Compound	Space group	Functional	Remark	Result
monazite-type CaSeO4	P21/c, No. 14	r2SCAN	-	net magnetic moment 0.00 μB per formula unit
Zr2GeO6	P321, No. 150	r2SCAN	-	magnetic moment 0.00 μB/formula unit
Na2FeO3	Cmc21	r2SCAN+U	-	total spin moment 0.00 μB per formula unit
AlTiGeF9	F23, No. 196	r2SCAN	-	magnetic moment per formula unit 0.00 μB
InMnSn	P4/nmm	HSE12s	other calculations of this phase find no net moment	magnetic moment per formula unit 4.28 μB
Mo3WReS9Te	Cm	HSEsol	another spin order may be lower	total spin moment 0.78 μB/formula unit
LiFeGeO4	Pc, No. 7	r2SCAN+U	-	magnetic moment 0.00 μB per formula unit
Sr2Pd4P3	I-4m2, No. 119	r2SCAN	-	total magnetic moment per formula unit 0.00 μB
MgNiSi	Pnma, No. 62	r2SCAN	-	net magnetic moment 0.00 μB/formula unit
Rb2Co2O3	Pnma, No. 62	r2SCAN+U	-	total magnetic moment per formula unit 0.00 μB
SrCaNi4F12	C2/m	HSE06	another spin order may be lower	magnetic moment per formula unit 8.00 μB
Zr2ZnSb3	P-4m2	r2SCAN	-	magnetic moment 0.00 μB/formula unit